## monoclinic Sc2Co3Ga9 in C2/c
DFT-r2SCAN results
maximum ρλ over the transport axes: 30.8 ×10⁻¹⁶ Ω m²

## orthorhombic SrCaSn2O6 in Pmc2_1
DFT-r2SCAN results
highest polar LO phonon frequency: 735 cm^-1

## orthorhombic Mg6RhPt5 in Cmmm, -1.5% uniaxial strain along [010]
DFT-r2SCAN results
mean atomic volume: 15.2 Å³/atom

## Pnma GdGaO3(001) on I-42d CuInS2(110)
r²SCAN+rVV10 with HSE06 band edges results
remark: 4f levels left out
valence band step from CuInS2 to GdGaO3: -2.38 eV
conduction band step from CuInS2 to GdGaO3: 2.25 eV

## amorphous Si52Y37Al11 oxide
r²SCAN+rVV10 results
remark: a learned potential made the glass
mass density: 3.56 g/cm^3

## orthorhombic Y6SnSe4 in Cmcm
DFT-HSE06 results
calculated bandgap: 0.00 eV

## monoclinic NbV3Co4Si4 in Pm
PET-OMat-S (machine-learned potential) results
lowest zone-centre optic mode frequency (negative when imaginary): 148.1 cm^-1

## trigonal GaAl2PSb2 in P3m1, neutral native gallium interstitial, 54-atom cell, from the pure elements
MS-PBEl results
remark: doubtful: it includes the strain energy of another functional's geometry
E_form: 1.44 eV

## tetragonal MnPt6Al in P4/mmm
r²SCAN with spin–orbit coupling results
magnetic anisotropy constant K: -0.40 MJ/m³
magneto-crystalline anisotropy energy E_MCA: -0.30 meV per magnetic atom
spin magnetization: 0.46 T

## monoclinic MgGa6Sn2 in C2/m
DFT-r2SCAN results
N_4s(EF) of Ga in states/(eV·Ga atom): 0.091
N_4p(EF) of Ga in states/(eV·Ga atom): 0.26
N_5s(EF) of Sn in states/(eV·Sn atom): 0.059
N_5p(EF) of Sn in states/(eV·Sn atom): 0.43

## TiMnSi in Pnma, double counting: fixed, bands: pbesol, kelvin: 600
PBEsol+DMFT at 600 K with a fixed double counting results
smaller of the magnetic-ion shares of the valence and conduction band edge states in DMFT, taken as 0 when no gap exists or a wide band sets it: 0.00 %

## monoclinic Ba2BiTaS6 in C2/m
r²SCAN+rVV10 results
number of 3p electrons per sulfur atom in filled states: 4.9
normalized first moment of the occupied S 3p projected density of states about the VBM: -2.02 eV

## rhombohedral AgAu31S16 in R-3m, (02-21) surface plane
DFT-r2SCAN results
specific surface energy: 0.51 J/m^2

## monoclinic Cs2Li2NpSe4 in C2/m
r²SCAN+rVV10 shifted to the HSE06 gap results
calculated optical absorption onset relative to Eg: 0.13 eV
direct absorption onset at α = 10 μm⁻¹: 2.79 eV
direct absorption coefficient at 589 nm: 0.00 per μm
ideal solar cell efficiency for a 0.5 μm thick absorber with direct absorption only: 15.3 %

## Sc2Te3 in R-3
r²SCAN with spin–orbit coupling results
remark: The undoped crystal's own electrons and holes change the coefficient by 10 μV/K or more up to 10¹⁸ per cm³ at 300 K, up to 10¹⁹ at 600 K and up to 10²⁰ at 900 K, and the second set's often at heavier doping and lower temperature too. Those values hang on the gap, and on giving electrons and holes the same relaxation time. r2SCAN usually makes a gap too narrow. HSE06 gives these bands a gap of 0.56 eV
S (undoped, τ ∝ 1/DOS, 300 K): 289 uV/K
S (undoped, τ ∝ 1/DOS, 600 K): 164 uV/K
S (undoped, τ ∝ 1/DOS, 900 K): 128 uV/K

## SnO2(100) on top of KNiF3(110)
r²SCAN+rVV10 with HSE06 band edges results
valence band step from KNiF3 to SnO2: 0.67 eV
conduction band step from KNiF3 to SnO2: -2.73 eV

## tetragonal Co5RuCu in I4mm
DFT-PBEsol results
enthalpy of formation: 0.12 eV/atom

## moganite (SiO2)
DFT (LDA) results
remark: doubtful: it includes the strain energy of another functional's geometry
enthalpy of formation: -3.15 eV/atom
measured: SiO2 (phase not stated): formation enthalpy -910.9 kJ/mol (298.15 K, solid)

## film of CoAl(110) on Ta2C(01−11)
r²SCAN+rVV10 results
separation work: 3.57 J/m^2
interfacial work of adhesion (bounded above by 2γ of the metal): 3.57 J/m^2
equilibrium wetting angle θeq: 70 degrees
interfacial spacing d: 2.18 Å

## cubic CaAlF6 in Fm-3m
DFT-PBEsol results
enthalpy of formation: -3.14 eV/atom

## cubic LiTiRhPb in F-43m, on the lattice of LiZrRhPb
DFT-r2SCAN results
average nearest-neighbor distance: 2.825 Å
average Ti-site bond length (8 nearest neighbors): 2.825 Å

## orthorhombic Y4Sb3Se in Cmmm
r²SCAN+rVV10 results
shear modulus: 44.0 GPa
elastic modulus: 109 GPa
Poisson's ratio: 0.24
ρ: 5.90 g/cm^3
incompressibility K: 69.4 GPa
AU: 0.99

## SrAgSBr in R-3m
DFT-HSE06 results
calculated lowest direct bandgap: 2.75 eV
calculated electronic band gap Eg with SOC included: 2.73 eV

## tetragonal La2Pt3ZnGa4 in P-4m2
DFT-r2SCAN results
total DOS at the Fermi energy calculated with SOC: 0.57 per eV per atom

## monoclinic BaCa3Ni2 in C2/m
r²SCAN+rVV10 results
logarithmic volume derivative of the magnetic moment: 1.75
incompressibility K: 18.3 GPa

## trigonal CaTaNbO6 in P-31c
r²SCAN shifted to the HSE06 gap results
n⊥c (λ = 589 nm): 2.13
refractive index along the c axis at 589 nm: 1.96

## Ca2Nb2O7 in P21, (100) surface, ending in O over Nb, O and NbO
DFT-r2SCAN results
specific surface energy: 1.08 J/m^2

## trigonal AlSb2O6 in P321
DFT-r2SCAN results
wavelength of the reflectance dip: 750 nm
reflectance at the dip minimum: 3 %

## chalcopyrite MgSnSb2
r²SCAN with spin–orbit coupling results
remark: The undoped crystal's own electrons and holes change the coefficient by 10 μV/K or more up to 10¹⁹ per cm³ at 900 K, and the second set's often at heavier doping and lower temperature too. Those values hang on the gap, and on giving electrons and holes the same relaxation time. r2SCAN usually makes a gap too narrow. HSE06 gives these bands a gap of 0.85 eV
intrinsic σ/τ along the a axis at 600 K: 0.0060 ×10¹⁸ per Ω m s
intrinsic σ/τ along the a axis at 900 K: 0.11 ×10¹⁸ per Ω m s
c-axis electrical conductivity per relaxation time σ/τ of the undoped material at 600 K: 0.0058 ×10¹⁸ per Ω m s
c-axis electrical conductivity per relaxation time σ/τ of the undoped material at 900 K: 0.10 ×10¹⁸ per Ω m s

## orthorhombic Mn3Co3Ga2 in Pmmm
DFT-r2SCAN results
mean atomic volume: 12.8 Å³/atom

## amorphous SiO1.381N0.413
r²SCAN+rVV10 results
remark: a learned potential made the glass; the cells have voids
mass density: 2.48 g/cm^3

## Rb3Cd2MnF9 in P-3m1
r²SCAN+U results
net spin moment: 0.00 μB per atom